Simulation summary

Zn3Pt6CoNi2 (space group C2/m), on the lattice of Mg3Pt6CoNi2 | PBEsol+DMFT | max. long-lived d moment (PM state) 1.765 μ_B | maximum equal-time d-shell moment 1.961 μ_B
CaCo(SeO4)2 (space group R-3) | r2SCAN+U | conduction-band effective mass 0.50 m_e
ScMgIr4 (space group F-43m) | r²SCAN | elastic shear modulus 84.7 GPa | modulus of elasticity 226 GPa | Poisson's ratio (μ) 0.33 | crystal density 14.1 g/cc | incompressibility K 224 GPa | universal anisotropic index 0.58
FrSbO(OH)4 (space group P-1) | r²SCAN | density-of-states mass of conduction electrons 0.44 m_e | NC (300 K) 7.4e+18 per cm³ | E_CB2 − E_CB1 2.25 eV | hole effective mass mp* 18 m_e | density-of-states mass md* for holes 15 m_e | valence band effective density of states Nv at room temperature 1.4e+21 per cm³
Ba2CaCo2O6 (space group R-3m) | HSE06 | max. abs. magnetic moment per Co atom (within atomic spheres) 2.76 μ_B | max. abs. magnetic moment per O atom (within atomic spheres) 0.29 μ_B
RbTl2NbSe4 (space group I-42m), at 3 GPa | HSE06 | lowest Γ-point phonon frequency excluding acoustic modes (imaginary reported as negative) 25.80 1/cm
Ba2Bi2Se5 (space group P-3m1) | r2SCAN+rVV10 | C11 73.7 GPa | C12 22.3 GPa | C13 25.9 GPa | C33 45.5 GPa | C44 26.6 GPa | C14 -13.7 GPa
Sc3Ni6Al2 (space group Im-3m) | r²SCAN | ΔEf -0.59 eV/atom
Nb5Si3 on top of Ge (001) | r²SCAN | interfacial energy σ 1.23 J m⁻²
Mg2PdSi (space group R3m) | r²SCAN | ρλ along the worst axis 24.2 ×10⁻¹⁶ Ω m²
CaBi2O4 (space group C2/m) | HSE06+D3 | theoretical bandgap energy 2.88 eV
Sc4BBr2Cl3 (space group C2/m) | r²SCAN | volume-normalized absorption cross section of a small nanosphere in water (400–700 nm) 15 μm²/μm³ | volume-normalized absorption cross section of a small nanosphere in water (700–1350 nm) 8.7 μm²/μm³
CsKPdC2 (space group P3m1) | r²SCAN | lowest Γ-point phonon frequency excluding acoustic modes (imaginary reported as negative) 35.49 1/cm
AlOF (space group P21/c) | r²SCAN | B/G 2.09 | longitudinal wave velocity 7.84 km/s | shear wave velocity 4.24 km/s | average elastic wave velocity vm 4.73 km/s | Debye temperature (ΘD) 641 K | κL,min 1.9 W/m·K
CsHgTlCl6 (space group P312), (11-20) surface, 3.4 Å film | r2SCAN+rVV10 | surface electron affinity 4.15 eV
RbErZnTe3 (space group Cmcm) | r2SCAN+rVV10 (remark: 4f levels left out) | theoretical bandgap energy 1.70 eV